Simulation summary

| crystal | symmetry | method | result |
|---|---|---|---|
| Ru3As2P | Pnma, #62 | DFT-PBEsol | unit cell volume 344.9 Å³; number of formula units Z 4 |
| chalcopyrite MgSnAs2 | - | r²SCAN+rVV10 | unit cell volume 437.6 Å³; number of formula units Z 4 |
| ScTa4C4 | I4/m | DFT (r2SCAN) | unit cell volume 225.5 Å³; number of atoms in the cell 18; volume per atom 12.53 Å³ |
| Sc2YN3 | I4/mmm | DFT-PBEsol | cell volume V 147.8 Å³; number of formula units Z 2 |
| Ba4Nb3O10 | I4/mmm, #139 | DFT (r2SCAN) | cell volume 501.5 Å³; number of formula units Z 2 |
| Ta3Ge5Si | C2, #5 | DFT-PBE | volume of the conventional unit cell 289.9 Å³; number of atoms in the cell 18 |
| ScGaAl2P4 | C2/m, #12 | DFT-PBEsol | cell volume V 268.4 Å³; number of atoms in the cell 16 |
| Sn5S3Se7 | P3m1 | rev-vdW-DF2 | cell volume V (15 atoms) 381.2 Å³ |
| K2PbMgCl6 | P21/c | r²SCAN+rVV10 | unit cell volume 542.4 Å³; number of atoms in the cell 20 |
| MgSc2GeO6 | P-6m2, #187 | DFT (r2SCAN) | unit cell volume 111.7 Å³; number of formula units Z 1 |
| Hf2Ti2Al3 | P6/mmm, #191 | DFT-PBEsol | unit cell volume 120.6 Å³; number of formula units Z 1; volume per atom 17.23 Å³ |
| GaAl7Sb8 | Pmm2, #25 | DFT (r2SCAN) | conventional cell volume (16 atoms) 471.6 Å³ |
| hexagonal cadmium sulfide | - | DFT (r2SCAN) | unit cell volume 101.9 Å³; number of formula units Z 2 |
| Cd3Hg3S5Te | P3m1, #156 | DFT-PBEsol | unit cell volume (12 atoms) 319.1 Å³; volume per atom 26.59 Å³ |
| rhodium aluminide (RhAl) | P-6m2, #187 | revPBE | conventional cell volume (Z = 1) 29.06 Å³ |
| Li3Be4Si4 | I4/mmm | DFT (r2SCAN) | volume of the conventional unit cell (22 atoms) 297.9 Å³; volume per atom 13.54 Å³ |
| MgSiSb2 | P3m1 | AM05 | cell volume V (4 atoms) 124.9 Å³; volume per atom 31.22 Å³ |
| CaPb2Bi2 | R-3m | DFT-PBEsol | unit-cell volume (hexagonal axes, Z = 3) 502.5 Å³ |
| Tl2CrCl5 | P4/mmm, #123 | r²SCAN+U | conventional cell volume 231.4 Å³; number of atoms in the cell 8 |
| Nb2Ir2In | P4/mbm, #127 | DFT-PBEsol | conventional cell volume (Z = 2) 171.6 Å³; volume per atom 17.16 Å³ |
| Ti2FePdSb2 | I-42d | MACE-MPA-0 (machine-learned potential) | volume of the conventional unit cell 430.4 Å³; number of formula units Z 4 |
| Cu2HgSiS3Se | Cm, #8 | r²SCAN+D3(BJ) | cell volume V 314.3 Å³; number of atoms in the cell 16 |
| Ni6Co5Pt | Pm, #6 | EAM (force field) | volume of the unit cell 134.5 Å³; number of atoms in the cell 12 |
| Sr2BeP2 | Cmc21, #36 | DFT-PBEsol | unit cell volume (20 atoms) 476.9 Å³ |
| SrHg2Sb | Cmcm, #63 | DFT (r2SCAN) | unit cell volume (16 atoms) 452.5 Å³; volume per atom 28.28 Å³ |
| Zr2GeSiTe2 | P-4m2, #115 | r²SCAN+rVV10 | unit-cell volume 135.5 Å³; number of formula units Z 1 |
| Sc3AsS | P21/m, #11 | DFT-PBEsol | cell volume V (10 atoms) 196.5 Å³; volume per atom 19.65 Å³ |
| Ga7Sn6 | R-3m, #166 | DFT (r2SCAN) | volume of the conventional unit cell (hexagonal axes) 887.6 Å³; number of formula units Z 3; volume per atom 22.76 Å³ |
| ScTeSe | Cmcm, #63 | r²SCAN+rVV10 | cell volume 317.9 Å³; number of atoms in the cell 12; volume per atom 26.49 Å³ |
| CdInSbS | R3m, #160 | r²SCAN+rVV10 | unit cell volume (hexagonal axes) 359.8 Å³; number of formula units Z 3 |
| Ga2ScBN4 | P3m1, #156 | r²SCAN+rVV10 | unit cell volume (Z = 1) 79.40 Å³ |
| C | Ia-3 | Tersoff (force field) | unit cell volume 87.36 Å³; number of atoms in the cell 16 |